1. TiCoRuGa [F4̄3m, no. 216]: r²SCAN elastic constant (C11) 372 GPa, elastic constant (C12) 146 GPa, elastic constant (C44) 124 GPa
2. Y₂Pd₃CuGe₄ [P4̄m2, no. 115]: r²SCAN mean Bader charge (Y) 1.78 e, mean Bader charge (Pd) -0.92 e, mean Bader charge (Cu) -0.15 e, mean Bader charge (Ge) -0.17 e
3. Rb₃Pm₃PaS₈ [R3̄m, no. 166]: r2SCAN+rVV10 (remark: 4f levels left out) energy above hull 13 meV/atom, density 4.30 g/cm³, net moment without 4f moments 1 μB per formula unit, formation energy with spin-orbit coupling -2.079 eV/atom
4. NaAg₂AlF₈ [C2/m, no. 12]: r²SCAN volume 13.3 Å³/atom
5. Zr₃HfCN₃ [Amm2, no. 38]: GGA-PBEsol lowest optical phonon at the zone centre (negative if imaginary) 131.9 cm⁻¹, electron-phonon coupling constant λ 0.515, electrons' mean free path at 300 K 7.624 nm
6. Na2GaBS4 [I-4]: HSE calculated band gap 4.29 eV
7. CoRh₂Te₄ [C2/m, no. 12]: r²SCAN sizes of spin moments (with spin-orbit coupling, Co) 1.86 μB
8. Mg4HfIn7 [P-3m1]: r²SCAN shear modulus 18.9 GPa, Young's modulus 50.9 GPa, Poisson ratio 0.34, density 6.40 g/cm³, hydrostatic bulk modulus 54.2 GPa, universal anisotropy index 0.29
9. InAl₂P₂As [Cm, no. 8]: LDA hole mass (harmonic mean over directions) 0.252 m_e
10. alpha-quartz SiO2 [P3221], C on O's site next to S on O's site: PBE0 (remark: C_O–S_O(-2) has rearranged away from the named sites) binding energy (positive if they attract) (C_O(-2) + S_O(0) → C_O–S_O(-2)) 1.49 eV
11. SrIn₂I₈ [C2/m, no. 12]: r2SCAN+rVV10 mean Bader charge (Sr) 1.55 e, mean Bader charge (In) 1.15 e, mean Bader charge (I) -0.48 e
12. GeOF₂ [C2/m, no. 12]: r2SCAN with spin–orbit coupling valence spin splitting 0.00 meV, valence spin splitting coefficient α 0.00 eV Å, conduction spin splitting 0.00 meV, conduction spin splitting coefficient α 0.00 eV Å
13. boron trichloride [P6₃/m, no. 176]: HSE06+D3 calculated least direct gap 6.38 eV, density 1.85 g/cm³; vs measured: BCl3 (hexagonal, P63): density 1.8 g/cm³ (calculated from unit cell)
14. YAu₂As₂ [P3̄m1, no. 164]: GGA-PBEsol volume 20.9 Å³/atom
15. CsPTeO₅ [P1̄, no. 2]: r²SCAN formation energy -1.94 eV/atom
16. MnC4N6 [P42/mnm]: r²SCAN mean Bader basin volume (Mn) 10.1 Å³, mean Bader basin volume (C) 7.6 Å³, mean Bader basin volume (N) 19.3 Å³
17. γ-barium pentafluoroaluminate, electrons: HSE06 with spin–orbit coupling highest power factor over relaxation time (600 K) 8.1 ×10¹⁰ W/(m K² s), highest power factor over relaxation time (900 K) 14 ×10¹⁰ W/(m K² s)
18. amorphous Si₆₁B₃₉ (ρ = 2.450 g/cm³): r2SCAN+rVV10 (remark: a learned potential made the glass) Cahill-Pohl minimum thermal conductivity at 300 K 1.3 W/(m K), Cahill-Pohl minimum thermal conductivity at high temperature 1.8 W/(m K), longitudinal speed of sound 8.70 km/s, transverse speed of sound 5.07 km/s
19. AlB2-type hafnium diboride [P6/mmm, no. 191], +1.5% [112̄0] uniaxial strain: GGA-PBEsol lowest optical phonon at the zone centre (negative if imaginary) 441.4 cm⁻¹
20. BaSn2O3 [Pnn2]: r2SCAN shifted to the HSE06 gap calculated onset above band gap 0.81 eV, onset of direct absorption at 10 per μm 2.29 eV, direct absorption at 589 nm 2.2 per μm, efficiency of an ideal solar cell 0.5 μm thick by direct absorption 11.4 %
21. C12H12I3N2Sb [P-1]: r2SCAN+rVV10 electron density of states mass 3.3 m_e, effective density of conduction states at 300 K 1.5e+20 per cm³, distance to the next conduction band 0.03 eV, hole mass 4.2 m_e, hole density of states mass 3.6 m_e, effective density of valence states at 300 K 1.7e+20 per cm³
22. magnesium silicide [Fm3̄m, no. 225], +2% biaxial strain in (111), no Poisson relaxation: AM05 energy relative to the unstrained cell 6.810 meV/atom, mean in-plane stress, positive in tension 2.580 GPa
23. YAu8 [I4/mmm]: r²SCAN field gradient Vzz (Y) -3.49 ×10²¹ V/m², field gradient's asymmetry (Y) 0.00
24. Sn6NbOF15 [Cc]: r²SCAN hole mass (along c) 1.8 m_e, hole mass (along a) 7.5 m_e, hole mass (along b) 27 m_e
25. pekovite (SrSi₂B₂O₈), (101) facet, a half-occupied layer of O termination above Sr: r²SCAN surface energy 0.95 J/m2
26. FeGaIn [Pmmm, no. 47], cell parameters taken from FeGaAl: GGA-PBEsol mean distance to the nearest neighbour 2.424 Å, mean distance from the In site to its 10 nearest neighbours 2.655 Å
27. SnVO2 [C2/m]: r2SCAN+U rms displacement along one axis at 298 K (Sn) 0.097 Å, rms displacement along one axis at 298 K (V) 0.068 Å, rms displacement along one axis at 298 K (O) 0.077 Å
28. ordered NbIrSn₀.₅Si₀.₅ [Pm, no. 6]: r²SCAN mean Bader charge (Nb) 1.46 e, mean Bader charge (Ir) -1.77 e, mean Bader charge (Sn) 0.32 e, mean Bader charge (Si) 0.30 e
29. Hf₂Si/Ge(111) interface: r2SCAN with HSE06 band edges electron barrier 0.60 eV, hole barrier 0.05 eV
30. HfFeCo [Imma, no. 74]: r²SCAN resistivity times mean free path along worst axis 14.6 ×10⁻¹⁶ Ω m², spin polarisation of current 24 %
31. Ag₂Pb₂S₃ [C2/m, no. 12]: PET-OMAD-S (machine-learned potential) bulk modulus 35 GPa
32. AgZnAlSe₃ [Cc, no. 9]: DSH calculated band gap 2.18 eV